Simulation summary

[r2SCAN+rVV10] GeS (space group Pmma) (remark: has imaginary modes; may be too low, without LO-TO splitting): high-frequency edge of the phonon DOS = 429 cm-1
[r²SCAN] CuPt-ordered GaAs0.5P0.5 (space group R3m): high-frequency edge of the phonon DOS = 378 cm-1, frequency of the highest longitudinal optical (LO) mode at the Γ point = 378 cm-1, arithmetic mean of the phonon frequencies = 215 cm-1, TD derived from the average phonon frequency = 413 K, maximum phonon gap = 39 cm-1, vibrational energy at 0 K = 40.0 meV per atom
[r2SCAN+rVV10] Ba2YS3 (space group C2/m): high-frequency edge of the phonon DOS = 264 cm-1, arithmetic mean of the phonon frequencies = 159 cm-1, TD derived from the average phonon frequency = 306 K, maximum phonon gap = 40 cm-1, vibrational energy at 0 K = 29.6 meV per atom, specific heat capacity at constant volume cV (T = 298 K) = 0.308 J g⁻¹ K⁻¹
[r2SCAN+U+rVV10] CrSr2O3Br (space group P4/nmm): high-frequency edge of the phonon DOS = 713 cm-1, frequency of the highest longitudinal optical (LO) mode at the Γ point = 708 cm-1, arithmetic mean of the phonon frequencies = 269 cm-1, TD derived from the average phonon frequency = 516 K, maximum phonon gap = 31 cm-1, vibrational energy at 0 K = 50.0 meV per atom
[r²SCAN] WAl2Sr3O9 (space group P-3m1): high-frequency edge of the phonon DOS = 861 cm-1, arithmetic mean of the phonon frequencies = 365 cm-1, TD derived from the average phonon frequency = 700 K, maximum phonon gap = 95 cm-1, vibrational energy at 0 K = 67.9 meV per atom, specific heat capacity at constant volume cV (T = 298 K) = 0.440 J g⁻¹ K⁻¹
[r²SCAN] Gd2GeO5 (space group C2/c): high-frequency edge of the phonon DOS = 848 cm-1, frequency of the highest longitudinal optical (LO) mode at the Γ point = 844 cm-1, arithmetic mean of the phonon frequencies = 338 cm-1, TD derived from the average phonon frequency = 648 K, maximum phonon gap = 118 cm-1, vibrational energy at 0 K = 62.9 meV per atom
[r²SCAN] CdP2 (space group I4122): high-frequency edge of the phonon DOS = 454 cm-1, arithmetic mean of the phonon frequencies = 229 cm-1, TD derived from the average phonon frequency = 440 K, maximum phonon gap = 52 cm-1, vibrational energy at 0 K = 42.6 meV per atom, specific heat capacity at constant volume cV (T = 298 K) = 0.378 J g⁻¹ K⁻¹
[r²SCAN] Sc2SeO6 (space group P321): high-frequency edge of the phonon DOS = 805 cm-1, frequency of the highest longitudinal optical (LO) mode at the Γ point = 794 cm-1, arithmetic mean of the phonon frequencies = 411 cm-1, TD derived from the average phonon frequency = 789 K, maximum phonon gap = 15 cm-1, vibrational energy at 0 K = 76.5 meV per atom